Computed values

Zr-Ir compound ZrIr (space group Pm-3m); r2SCAN0; total spin moment 0.83 μB per formula unit